| Compound | Space group | Functional | Result |
|---|---|---|---|
| K3Bi2InS6 | C2/m | r2SCAN+rVV10 | cell volume V 619.4 Å³; number of formula units Z 2 |
| CuCdO2 | Pmma | r2SCAN meta-GGA | cell volume V 93.44 Å³; number of formula units Z 2; volume per atom 11.68 Å³ |
| LaCoB | P4/nmm | r2SCAN meta-GGA | cell volume V (6 atoms) 108.3 Å³; volume per atom 18.05 Å³ |
| TiMoC | P3m1 | DFT (PBEsol) | cell volume V (Z = 1) 37.21 Å³ |
| Ni3TiTe5 | Pm | r2SCAN+rVV10 | cell volume V (36 atoms) 805.0 Å³; volume per atom 22.36 Å³ |
| GaNbO4 | C2/m | r2SCAN+rVV10 | cell volume V (Z = 4) 296.8 Å³ |
| Si5CGe4 | Cm | PET-MAD-S 1.6 (machine-learned potential) | cell volume V (Z = 2) 376.3 Å³ |
| Cd5PbSe4Te2 | P3m1 | DFT (PBEsol) | cell volume V (Z = 1) 380.4 Å³ |
| Ni3B | Pnma | vdW-DF-cx | cell volume V 147.0 Å³; number of atoms in the cell 16 |
| Ti5Ge | P-62m | DFT (PBEsol) | cell volume V 96.20 Å³; number of atoms in the cell 6 |
| CNBr | Pmmn | r2SCAN+rVV10 | cell volume V 127.4 Å³; number of formula units Z 2 |
| MgZrCuRh | P-42m | MACE-MPA-0 (machine-learned potential) | cell volume V 268.0 Å³; number of atoms in the cell 16 |
| Mg4AlNbO8 | F-43m | DFT-LDA | cell volume V 572.7 Å³; number of atoms in the cell 56 |
| Rb7TeCl5 | Cmcm | r2SCAN+rVV10 | cell volume V (52 atoms) 1983 Å³ |
| Cd2OTe | I-42d | DFT (PBEsol) | cell volume V 375.2 Å³; number of formula units Z 4 |
| Sr2SnZrO6 | I4/m | DFT (PBEsol) | cell volume V (20 atoms) 270.2 Å³ |
| Sc3In5O12 | Ia-3d | r2SCAN meta-GGA | cell volume V 2035 Å³; number of formula units Z 8 |
| ordered Hg0.75Zn0.25Se0.5Te0.5 | Cm | PET-OMAD-S (machine-learned potential) | cell volume V (16 atoms) 477.7 Å³ |
| Sr3Cu4Sb4 | C2/m | r2SCAN meta-GGA | cell volume V 542.1 Å³; number of atoms in the cell 22 |
| BiCu4Rh3(SO4)8 | C2/m | HSE06 hybrid DFT | cell volume V 1336 Å³; number of formula units Z 2 |
| Na3POSe3 | Cmc21 | r2SCAN meta-GGA | cell volume V (Z = 4) 728.0 Å³ |
| CuMo3O10·H2O | Pnma | r2SCAN meta-GGA | cell volume V (Z = 4) 833.7 Å³; volume per atom 12.26 Å³ |
| V3Ru5 | Pbam | MACE-MPA-0 (machine-learned potential) | cell volume V 220.1 Å³; number of formula units Z 2 |
| Mg2AgAlTe4 | I-42m | r2SCAN meta-GGA | cell volume V 515.2 Å³; number of atoms in the cell 16 |